DFT results

Within DFT-r2SCAN, monoclinic InGa<sub>3</sub>As<sub>2</sub>SbP (Pm) is found to have a unit cell volume of 200.4 Å³ and a number of atoms in the cell of 8.
Within DFT-PBEsol, orthorhombic Ca<sub>2</sub>ScO<sub>3</sub> (Immm) is found to have a unit cell volume (Z = 2) of 148.5 Å³.
orthorhombic LaRhAg (Pmma) was studied in DFT-r2SCAN, where its unit cell volume (Z = 2) equals 141.5 Å³.
orthorhombic AgCu<sub>2</sub>AsTe<sub>4</sub> (Pmn2<sub>1</sub>) was studied in DFT-PBEsol, where its unit cell volume equals 435.1 Å³, its number of atoms in the cell equals 16 and its volume per atom equals 27.20 Å³.
monoclinic In<sub>3</sub>GaAlPAs<sub>4</sub> (Cm) was studied in DFT-r2SCAN, where its unit cell volume equals 510.0 Å³ and its number of formula units Z equals 2.
monoclinic ZnCd<sub>2</sub>Hg<sub>3</sub>S<sub>3</sub>Te<sub>3</sub> (Cm) was studied in DFT-r2SCAN, where its unit cell volume equals 703.3 Å³, its number of formula units Z equals 2 and its volume per atom equals 29.31 Å³.
orthorhombic Ni<sub>2</sub>OSI<sub>2</sub> (Pmm2) was studied in rev-vdW-DF2, where its unit cell volume equals 126.4 Å³, its number of formula units Z equals 1 and its volume per atom equals 21.07 Å³.
orthorhombic InTaO<sub>4</sub> (indium orthotantalate) (Cmcm) was studied in DFT-r2SCAN, where its unit cell volume (24 atoms) equals 355.0 Å³.